Simulation summary

With r²SCAN+rVV10 with HSE06 band edges, we obtain for P21/m Zn3Mo2O9(001) on P6/mmm Li3N(10-10) a valence band discontinuity ΔE_v (positive if higher in Zn3Mo2O9) of -2.88 eV and a conduction band discontinuity ΔE_c (positive if higher in Zn3Mo2O9) of -0.477 eV. Calculations on the ZnSe(110) [F-43m]/Gd3BiO3(100) [C2/m] heterojunction with r²SCAN+rVV10 with HSE06 band edges (remark: 4f levels left out) yield a valence band discontinuity ΔE_v (positive if higher in ZnSe) of -2.41 eV and a conduction band discontinuity ΔE_c (positive if higher in ZnSe) of -0.686 eV. Calculations on the CuInTe2(001) [I-42d]/GaSb(100) [F-43m] heterojunction, lattice match 2 with r²SCAN+rVV10 with HSE06 band edges (remark: not checked against measurements) yield a valence band discontinuity ΔE_v (positive if higher in CuInTe2) of -0.12 eV and a conduction band discontinuity ΔE_c (positive if higher in CuInTe2) of 0.09 eV. Calculations on the KPrO2(10-14) [R-3m]/FeSi(110) [P2_13] heterojunction with r²SCAN+rVV10 with HSE06 band edges (remark: 4f levels left out) yield a valence band discontinuity ΔE_v (positive if higher in KPrO2) of -1.76 eV and a conduction band discontinuity ΔE_c (positive if higher in KPrO2) of 1.80 eV. With r²SCAN+rVV10 with HSE06 band edges, we obtain for Fm-3m Mg2Sn(110) on Pnma PbBi2S4(001), fit 3 a valence band discontinuity ΔE_v (positive if higher in Mg2Sn) of 2.01 eV and a conduction band discontinuity ΔE_c (positive if higher in Mg2Sn) of 0.771 eV. Calculations on the BaO2(001) [I4/mmm]/ZrSe2(0001) [P-3m1] heterojunction with r²SCAN+rVV10 with HSE06 band edges yield a valence band discontinuity ΔE_v (positive if higher in BaO2) of -0.46 eV and a conduction band discontinuity ΔE_c (positive if higher in BaO2) of 2.55 eV. Calculations on the NaHoS2(10-14) [R-3m]/AgAlS2(110) [I-42d] heterojunction with r²SCAN+rVV10 with HSE06 band edges (remark: 4f levels left out) yield a valence band discontinuity ΔE_v (positive if higher in NaHoS2) of -0.60 eV and a conduction band discontinuity ΔE_c (positive if higher in NaHoS2) of -0.68 eV. With r²SCAN+rVV10 with HSE06 band edges, we obtain for the CaTiO3(010) [Pnma]/TiO2(101) [I4_1/amd] heterojunction, lattice match 3 a valence band discontinuity ΔE_v (positive if higher in CaTiO3) of 1.39 eV and a conduction band discontinuity ΔE_c (positive if higher in CaTiO3) of 1.72 eV. Calculations on P-3m1 AgScSe2(10-12) on F-43m BeSe(110) with r²SCAN+rVV10 with HSE06 band edges yield a valence band discontinuity ΔE_v (positive if higher in AgScSe2) of 0.71 eV and a conduction band discontinuity ΔE_c (positive if higher in AgScSe2) of -1.27 eV. Calculations on R3m BaTiO3(11-20) on Pnma SrTa2O6(100) with r²SCAN+rVV10 with HSE06 band edges yield a valence band discontinuity ΔE_v (positive if higher in BaTiO3) of 0.39 eV and a conduction band discontinuity ΔE_c (positive if higher in BaTiO3) of -0.74 eV. Calculations on Pnma GeSe(001) on Pnma GdScO3(100) with r²SCAN+rVV10 with HSE06 band edges (remark: 4f levels left out) yield a valence band discontinuity ΔE_v (positive if higher in GeSe) of 3.10 eV and a conduction band discontinuity ΔE_c (positive if higher in GeSe) of -1.85 eV. With r²SCAN+rVV10 with HSE06 band edges, we obtain for the PbTiO3(100) [Pm-3m]/CaSnO3(010) [Pnma] heterojunction a valence band discontinuity ΔE_v (positive if higher in PbTiO3) of 1.31 eV and a conduction band discontinuity ΔE_c (positive if higher in PbTiO3) of -0.19 eV.